DFT results

Nd8Ti8O19Se9 (space group C2/m); r2SCAN; volume of the unit cell (88 atoms): 1503 Å³
Hf2ZrTi3N6 (space group C2/m, monoclinic); HISS; volume of the unit cell: 251.3 Å³; number of formula units Z: 2; volume per atom: 10.47 Å³
Ba3SiO (space group Pnma, orthorhombic); r2SCAN; volume of the unit cell (Z = 4): 618.4 Å³
Ba3FeSbO7 (space group I4mm); r2SCAN; volume of the unit cell: 362.6 Å³; number of atoms in the cell: 24; volume per atom: 15.11 Å³
YTaO4 (space group P-4m2); r2SCAN; volume of the unit cell (6 atoms): 68.59 Å³
MnPd2In (space group I4/mmm, tetragonal); PBEsol; volume of the unit cell (Z = 2): 124.2 Å³
Mg2HgO3 (space group P4/nmm); PBEsol; volume of the unit cell: 137.3 Å³; number of formula units Z: 2
NbWB2 (space group Amm2, orthorhombic); MACE-MPA-0 (machine-learned potential); volume of the unit cell (8 atoms): 87.64 Å³; volume per atom: 10.95 Å³
spinel CoNi2S4; PET-OMat-S (machine-learned potential); volume of the unit cell: 823.2 Å³; number of formula units Z: 8
Ge3Si5C4 (space group Pm); PBE; volume of the unit cell: 165.4 Å³; number of formula units Z: 1
Ru4GeSi3 (space group R3, rhombohedral); PET-OMat-S (machine-learned potential); volume of the unit cell (hexagonal axes): 326.6 Å³; number of formula units Z: 3; volume per atom: 13.61 Å³
LaMgSnH (space group P4/nmm, tetragonal); r2SCAN; volume of the unit cell: 171.1 Å³; number of formula units Z: 2; volume per atom: 21.39 Å³
V3B4 (space group Immm); MS-PBEl; volume of the unit cell: 119.0 Å³; number of atoms in the cell: 14
GdAu3O6 (space group P6_3/mmc, hexagonal); r2SCAN; volume of the unit cell (Z = 2): 312.0 Å³
Zn8MoP8Se7S16 (space group Cm, monoclinic); r²SCAN+D4; volume of the unit cell (Z = 2): 1695 Å³
tetragonal bismuth chloride oxide (space group P4/nmm, tetragonal); BEEF-vdW; volume of the unit cell (Z = 2): 125.3 Å³; volume per atom: 20.88 Å³